Computed values

Compound & Space group & Case & Functional & Result \\
\hline
triclinic CH7N7O4 & P-1, triclinic & - & r²SCAN+rVV10 & shear modulus 6.0 GPa; Young's modulus 16.3 GPa; Poisson ratio 0.36; density 1.78 g/cm³; hydrostatic bulk modulus 16.5 GPa; universal anisotropy index 13 \\
rhombohedral Co4Sn3Sb6S3 & R-3, rhombohedral & - & HSE06 & theoretical band gap 0.73 eV \\
tetragonal BaAgAu2Zn & I-4m2, tetragonal & - & PBEsol & density of states within about 0.2 eV of the Fermi level 0.432 states/eV per atom; shear modulus (Hill average) 10.37 GPa; Young's modulus (Hill average) 29.58 GPa; elastic constant C11 76.77 GPa; elastic constant C12 52.55 GPa; elastic constant C13 70.13 GPa \\
tetragonal MgPt2In & P4/mmm, tetragonal & - & r²SCAN & elastic constant (C11) 222 GPa; elastic constant (C12) 116 GPa; elastic constant (C13) 125 GPa; elastic constant (C33) 229 GPa; elastic constant (C44) 73.5 GPa; elastic constant (C66) 92.1 GPa \\
orthorhombic Sr2Pd & Pnma, orthorhombic & - & r²SCAN & states at the Fermi level 0.38 per eV per atom \\
rhombohedral ScMg2Cu9 & R-3m, rhombohedral & - & r²SCAN & states at the Fermi level per eV per atom of its element (Sc 3d) 1.20; states at the Fermi level per eV per atom of its element (Cu 3d) 0.11 \\
Ca2Sn3O8 & C2/m & - & r²SCAN & elastic constant (C44) 63.3 GPa; elastic constant (C55) 55.1 GPa; elastic constant (C66) 31.0 GPa; elastic constant (C15) -0.7 GPa; elastic constant (C25) -6.9 GPa; elastic constant (C35) -30.0 GPa \\
trigonal Li2AmN2 & P-3m1, trigonal & - & r²SCAN & volume 11.5 Å³/atom \\
quartz-type germanium(IV) oxide & - & Al dopant on a Ge site (Al_Ge) & DD-RSH-CAM & emission width at 300 K (electron capture at charge 0) 0.87 eV \\
tetragonal TiNiZn2 & I4/mmm, tetragonal & - & r²SCAN & states at the Fermi level 0.45 per eV per atom \\
triclinic C10H8ClN3 & P-1, triclinic & - & HSE06+D3(BJ) & theoretical band gap 3.57 eV \\
trigonal Ba3CaPt2O9 & P-3m1, trigonal & - & r²SCAN & volume 14.2 Å³/atom \\
orthorhombic TaRu2 & Cmmm, orthorhombic & - & r²SCAN & plasma frequency 6.31 eV; rms Fermi velocity 4.88 ×10⁵ m/s; resistivity times mean free path 6.62 ×10⁻¹⁶ Ω m²; lowest plasma frequency 4.54 eV; highest plasma frequency 7.06 eV; resistivity times mean free path along best axis 5.17 ×10⁻¹⁶ Ω m² \\
tetragonal Fe2Cu3 & I4/mmm, tetragonal & - & MACE-MPA-0 (machine-learned potential) & lowest optical phonon at the zone centre (negative if imaginary) 98.30 cm⁻¹ \\
K2TlCdBr6 & P21/c & - & r²SCAN+rVV10 & nearest neighbours (Cd–Br) 2.74 Å; nearest neighbours (Tl–Br) 2.92 Å; nearest neighbours (K–Br) 3.27 Å \\
hexagonal Ta2Nb2VN5 & P-6m2, hexagonal & neutral native N interstitial (N_i), 40-atom cell, chemical potentials of the pure elements & r²SCAN+D3(BJ)-ATM & formation energy 4.14 eV \\
tetragonal HgPt5Pd2 & I4/mmm, tetragonal & - & LDA+SOC & formation energy -0.02 eV/atom \\
orthorhombic Sc3ZnC & Cmcm, orthorhombic & same cell size and shape as Sc3ZnO & PBEsol & density of states within about 0.2 eV of the Fermi level 1.149 states/eV per atom \\
LaSc3Co & Pm-3m & - & r²SCAN & permittivity at 633 nm (ε1) 4.6; permittivity at 633 nm (ε2) 22 \\
monoclinic Mn2Pt4Cu3 & C2/m, monoclinic & - & r²SCAN & sizes of spin moments (with spin-orbit coupling, Mn) 3.96 μB \\
cubic Na2Sn2W3O12 & I213, cubic & - & r²SCAN & electron self-trapping energy 1.20 eV; depth of the self-trapped electron's level 2.67 eV; self-trapping energy of an electron on a metal or metalloid 1.20 eV \\
tetragonal FeSnSbO6 & P42nm, tetragonal & for T = 600 K & r²SCAN+U & lattice thermal conductivity (a) 10 W/(m K); lattice thermal conductivity (b) 10 W/(m K); lattice thermal conductivity (c) 12 W/(m K) \\
tetragonal bismuth sesquioxide & P42/nmc, tetragonal & - & r²SCAN & distance to the next valence band 0.00 eV \\
monoclinic ScSbSeTe2 & C2/m, monoclinic & - & HSE06+D3(BJ) & formation energy -0.95 eV/atom \\
orthorhombic TiP2S6 & Fdd2, orthorhombic & - & r²SCAN+rVV10 and r²SCAN & mean longitudinal polar phonon 42 meV \\
tetragonal ordered InAs0.2Sb0.8 & I-4m2, tetragonal & - & PET-OMAD-S (machine-learned potential) & volume 33.3 Å³/atom \\
monoclinic Sr5RhCl5 & C2/m, monoclinic & - & r²SCAN+rVV10 & volume 32.0 Å³/atom \\
monoclinic PdAuTe4 & C2/m, monoclinic & - & r²SCAN+rVV10 & nearest neighbours (Pd–Te) 2.69 Å; nearest neighbours (Au–Te) 2.72 Å \\
orthorhombic CaRh2Al3 & Cmcm, orthorhombic & - & r²SCAN & field gradient Vzz (Ca) -2.43 ×10²¹ V/m²; field gradient's asymmetry (Ca) 0.46; quadrupole coupling size (Ca) 2.40 MHz; highest NQR line (Ca) 0.502 MHz; field gradient Vzz (Rh) -11.4 ×10²¹ V/m²; field gradient's asymmetry (Rh) 0.11 \\
monoclinic sodium hexachlorotantalate & P21/c, monoclinic & - & r²SCAN+rVV10 & gap slope with pressure -44.3 meV/GPa; theoretical gap slope with log volume 0.63 eV; theoretical least direct gap slope with log volume 0.29 eV; hydrostatic bulk modulus 14.2 GPa \\
monoclinic Ba2Ca2Ga3 & C2/m, monoclinic & - & r²SCAN & elastic constant (C46) -8.9 GPa \\
orthorhombic BaSr2Cu & Cmcm, orthorhombic & - & r²SCAN+rVV10 & volume 42.8 Å³/atom \\